Crystal & Symmetry & System & Functional & Remark & Result \\
\hline
Ca4SbAsO & I4mm & - & r2SCAN & - & gap slope with pressure -31.8 meV/GPa; calculated gap slope with log volume 1.70 eV; calculated least direct gap slope with log volume 1.33 eV; hydrostatic bulk modulus 53.5 GPa \\
Mg2Ni3Sb & R-3m & - & r2SCAN & - & states at the Fermi level 0.54 per eV per atom \\
Sr2AgAu4Ga3 & P-4m2 & - & r2SCAN & - & states at the Fermi level per eV per atom of its element (Sr 4d) 0.42; states at the Fermi level per eV per atom of its element (Ag 4d) 0.046; states at the Fermi level per eV per atom of its element (Au 5d) 0.095; states at the Fermi level per eV per atom of its element (Ga 4s) 0.064; states at the Fermi level per eV per atom of its element (Ga 4p) 0.64 \\
Pd5In3 on GaAs(001) & - & - & r2SCAN with HSE06 band edges & this method failed its lab check & electron barrier 0.65 eV; hole barrier 0.57 eV \\
CsK2Au3Bi2 & R-3m & - & r2SCAN & - & volume 33.2 Å³/atom \\
Hf2N2O & I4/mmm & - & SevenNet-l3i5+D3(BJ) (machine-learned potential) & - & formation energy -2.27 eV/atom \\
La3Cu2B2N3 & I4/mmm & - & r2SCAN & - & formation energy -1.02 eV/atom \\
Sr2InF7 & P21/c & at 300 kelvin & r2SCAN & - & lattice thermal conductivity (a) 1.7 W/(m K); lattice thermal conductivity (b) 1.6 W/(m K); lattice thermal conductivity (c) 1.8 W/(m K) \\
amorphous 33.3Ga2O3–66.7SnO2 (mol%) & - & - & r2SCAN+rVV10 & a learned potential made the glass & density 6.061 g/cm³; Young's modulus 132.899 GPa; mean coordination of the cations 5.343; mean bond length 1.997 Å; formation energy -1.855 eV/atom \\
CaRh3Si2 & Imma & - & r2SCAN & - & elastic constant (C44) 93.9 GPa; elastic constant (C55) 82.8 GPa; elastic constant (C66) 78.4 GPa \\
C9H16N2O3 & P-1 & - & r2SCAN+rVV10 & - & formation energy -0.35 eV/atom \\
SrS(100) on a Sr4P2O(001) substrate & - & - & r2SCAN+rVV10 with HSE06 band edges & - & valence offset (film less substrate) -1.63 eV; conduction offset (film less substrate) -0.117 eV \\